formula	space group	system	method	remark	result
CaHg(SeO3)2	P21/c	-	r2SCAN meta-GGA	-	volume 16.0 Å³/atom
PbH4	Cmcm	lattice fixed to that of SnH4	TPSS	-	theoretical band gap 0.00 eV
B2 RuAl	Pm-3m	-	SevenNet-0 (machine-learned potential)	without LO-TO splitting	highest zone-center phonon 196 cm-1
full-Heusler LuPd2Pb	-	-	r2SCAN meta-GGA	-	resistivity at 300 K of a square wire 8 nm wide in r2SCAN 65.5 μΩ cm